Computed values

Compound & Symmetry & System & Method & Remark & Result \\
\hline
CrRh$_{2}$ & Cmcm & - & r2SCAN+rVV10 & - & heat of formation -0.01 eV/atom \\
AgZn$_{2}$GaSe$_{4}$ & I$\bar{4}$2m & electrons as charge carriers & HSE06 + SOC & - & Seebeck coefficient α for a doping density of 1e+18/cm³ at 600 K -324 μV K⁻¹; Seebeck coefficient α for a doping density of 1e+19/cm³ at 600 K -146 μV K⁻¹; Seebeck coefficient α for a doping density of 1e+20/cm³ at 600 K -44 μV K⁻¹ \\
Li4MnTi3S8 & R-3m & - & r2SCAN & - & density of states at the Fermi level 0.21 per eV per atom \\
La$_{2}$Rh$_{3}$PtP$_{4}$ & P$\bar{4}$m2 & - & r2SCAN & - & modulus of the Pt atomic spin moment with SO coupling 0.19 Bohr magnetons \\
Cu$_{6}$BiSn & P$\bar{6}$m2 & - & LDA & - & mean atomic volume 14.4 Å³ per atom \\
a-SiO$_{2}$/largely crystalline HfO$_{2}$ with a mixed ScO_x–BeO_x layer (75% Sc, 25% Be) & - & - & r2SCAN & a learned potential made the glass & V$_{th}$ shift -0.103 V; thickness added by the inserted layer 1.836 angstrom; per-cation energy referenced to the corresponding crystalline oxide 0.249 eV \\
Th2AlH4 & I4/mcm & holes & r2SCAN + SOC & The undoped crystal's own electrons and holes change the coefficient by 10 μV/K or more up to 10²¹ per cm³ at 300 K, up to 10²¹ at 600 K and up to 10²¹ at 900 K, and the second set's often at heavier doping and lower temperature too. Those values hang on the overlap, and on giving electrons and holes the same relaxation time. r2SCAN can close a real gap. HSE06 gives these bands no gap & Seebeck coefficient α for a doping density of 1e+18/cm³ at 300 K 4 μV K⁻¹; Seebeck coefficient α for a doping density of 1e+19/cm³ at 300 K 4 μV K⁻¹; Seebeck coefficient α for a doping density of 1e+20/cm³ at 300 K 3 μV K⁻¹; Seebeck coefficient α for a doping density of 1e+21/cm³ at 300 K 2 μV K⁻¹ \\
V$_{5}$Ni & P2/m & under biaxial strain of +0.5% in the (001) plane & MEAM (force field) & without LO-TO splitting & maximum zone-center phonon frequency (no LO-TO splitting) 318 cm-1 \\
Y$_{2}$PdGa$_{6}$ & P$\bar{3}$m1 & - & r2SCAN & - & mean Bader charge on yttrium atoms 1.59 e; mean Bader charge on palladium atoms -0.90 e; mean Bader charge on gallium atoms -0.38 e \\
SrReO$_{4}$Cl & C2/m & - & r2SCAN & - & magnitude of e²qQ/h at the Re site 294 MHz; Re NQR frequency ν$_{NQR}$ (highest line) 81.9 MHz; chlorine electric field gradient (V$_{zz}$) 1.73 ×10²¹ V/m²; EFG asymmetry parameter η at the Cl site 0.18; magnitude of e²qQ/h at the Cl site 3.42 MHz; Cl NQR frequency ν$_{NQR}$ (highest line) 1.72 MHz \\
BaZn$_{3}$O$_{4}$ & Cmcm & - & r2SCAN & - & D$_{calc}$ 6.46 g/cm^3; cohesive energy E$_{c}$ 4.14 eV/atom \\
KFeInH$_{6}$ & P312 & - & r2SCAN & - & number of 5p electrons per indium atom in filled states 1.7; occupied In 5p band centre relative to the VBM -3.94 eV; number of 1s electrons per hydrogen atom in filled states 1.2; occupied H 1s band centre relative to the VBM -3.72 eV \\